Computed values

When HfMoSi (space group Ima2, No. 46) is calculated with PET-OMat-S (machine-learned potential), the lowest optical phonon at the zone centre (negative if imaginary) is 113.7 cm⁻¹.

When ZnWO4 (space group I4_1/a, No. 88) is calculated with PBEsol (remark: doubtful: it relaxed to a cell whose proportions differ from the given one's by over 8%), the lowest optical phonon at the zone centre (negative if imaginary) is -92.54 cm⁻¹.

We ran PBEsol on MgAg2SnSe4 (space group P-42m) (on the lattice of MgAg2SnS4) and found that its lowest optical phonon at the zone centre (negative if imaginary) is -52.26 cm⁻¹.

We ran PBEsol on ordered AlP0.75Sb0.25 (space group R3m, No. 160) (+2.4% strain applied along the [0001] axis) and found that its lowest optical phonon at the zone centre (negative if imaginary) is 53.59 cm⁻¹, its mean lattice thermal conductivity at 300 K is 22.86 W/(m K), its lattice thermal conductivity across the c axis at 300 K is 29.82 W/(m K) and its mean lattice thermal conductivity at 300 K with a single isotope of each element is 23.04 W/(m K).

When LiTiTe2 (space group P-3m1, No. 164) (lattice fixed to that of LiScTe2) is calculated with MACE-MPA-0 (machine-learned potential), the lowest optical phonon at the zone centre (negative if imaginary) is 84.96 cm⁻¹.

We ran CHGNet 0.3.0 (machine-learned potential) on γ′-Ni4N ((001) in-plane biaxial strain of -1.2%) and found that its lowest optical phonon at the zone centre (negative if imaginary) is -244.2 cm⁻¹.

We ran PBEsol on Nb3C2As (space group P6_3/mmc, No. 194) and found that its lowest optical phonon at the zone centre (negative if imaginary) is 79.41 cm⁻¹, its resistivity from phonons at 300 K (in the basal plane) is 63.05 μΩ cm, its resistivity from phonons at 300 K (along c) is 45.30 μΩ cm, its electron-phonon coupling constant λ is 1.119 and its electrons' mean free path at 300 K is 2.093 nm.

When CuZnHgBSe4 (space group I-4, No. 82) is calculated with MACE-MPA-0 (machine-learned potential), the lowest optical phonon at the zone centre (negative if imaginary) is 39.86 cm⁻¹.